Simulation summary

* GeHgO₃ in R-3, rhombohedral: r²SCAN+rVV10 total spin moment per formula unit 0.00 μB
* MoNi3 in Pm-3m: r2SCAN (remark: another spin order may be lower) total spin moment per formula unit 2.04 μB
* Si$_9$O$_{17}$ in Immm, orthorhombic: r2SCAN total spin moment per formula unit 0.00 μB
* rhodochrosite (MnCO3) in R-3c: r2SCAN (remark: not the ground state) total spin moment per formula unit 5.0 μB
* K$_2$TaBr$_6$ in P2$_1$/c, monoclinic: r²SCAN+rVV10 total spin moment per formula unit 1.00 μB
* Zr$_3$C$_2$ in P-3m1, trigonal: r²SCAN+rVV10 total spin moment per formula unit 0.00 μB
* Fe$_6$In$_5$Pb in Immm, orthorhombic: HISS (remark: another spin order may be lower) total spin moment per formula unit 15.65 μB
* Rh$_2$ZrIn in Fm-3m, cubic: r2SCAN total spin moment per formula unit 0.42 μB
* Ba$_2$FeNbO$_6$ in P-3m1, trigonal: r²SCAN+U total spin moment per formula unit 1.67 μB
* RhCo in R-3m, rhombohedral: PBEsol (remark: another spin order may be lower) total spin moment per formula unit 2.08 μB
* ZrTaB$_4$ in P6/mmm, hexagonal: r2SCAN total spin moment per formula unit 0.00 μB
* BaV$_3$Rh$_5$ in P-1, triclinic: r2SCAN total spin moment per formula unit 0.12 μB
* TiFeNiAl in F-43m: PBEsol+SOC total spin moment per formula unit 0.39 μB
* LiNbSiO$_5$ in P2$_1$/c, monoclinic: r2SCAN total spin moment per formula unit 0.00 μB
* GeWO$_4$ in I4$_1$/a, tetragonal: r2SCAN total spin moment per formula unit 0.00 μB
* HfCuF$_6$ in P-3, trigonal: r2SCAN (remark: another spin order may be lower) total spin moment per formula unit 1.00 μB
* GdRu2B2 in Fddd: r2SCAN (remark: the magnetic order is undecided) total spin moment per formula unit 7.02 μB
* Tl2Cu3RhF12 in C2/m: r2SCAN total spin moment per formula unit 1.95 μB
* Na$_2$Pt$_3$S$_4$ in Fmmm, orthorhombic: r2SCAN total spin moment per formula unit 0.00 μB
* CoAsO$_4$ in Imma, orthorhombic: r²SCAN+U total spin moment per formula unit 0.00 μB
* Ba$_3$CaGeN$_4$ in Pnna, orthorhombic: r2SCAN total spin moment per formula unit 0.00 μB
* IrPt$_2$B$_2$ in P6$_3$/mmc, hexagonal: r2SCAN total spin moment per formula unit 0.00 μB
* La3Co2Ta2O12 in P1: PBE total spin moment per formula unit 0.00 μB
* TiVO$_4$ in P-42$_1$m, tetragonal: PBE (remark: other calculations of this phase find no net moment) total spin moment per formula unit 1.00 μB
* MgMn$_3$Te$_4$ in P-43m, cubic: LDA (remark: not the ground state) total spin moment per formula unit 14.95 μB
* Zr$_7$Ta$_2$N$_9$ in Fm-3m, cubic: r2SCAN total spin moment per formula unit 0.00 μB
* Zr$_4$AsTe$_5$ in Cm, monoclinic: r²SCAN+rVV10 total spin moment per formula unit 0.00 μB
* ScMnAu4 in P4/mmm: PBEsol (remark: other calculations of this phase find no net moment) total spin moment per formula unit 3.75 μB
* Ca$_3$Fe$_4$V$_6$O$_{24}$ in P-1, triclinic: r²SCAN+U total spin moment per formula unit 0.00 μB
* Sc3SnB in Pm-3m: PBE total spin moment per formula unit 0.00 μB
* NiPt in R-3m: HSE06 total spin moment per formula unit 1.17 μB
* VWSe4 in P-6m2: PBE+D3(BJ) total spin moment per formula unit 0.86 μB